DFT results

compound & space group & functional & conventional cell volume [Å³] & number of formula units Z & volume per atom [Å³] \\
\hline
W3NbC3 & Cm & GGA-PBE & 162.7 & 2 & 11.62 \\